Computed values

crystal, symmetry, functional, unit cell volume (38 atoms) [Å³], volume per atom [Å³]
K2Cu4Am4S9, C2/m, r2SCAN, 840.6, 22.12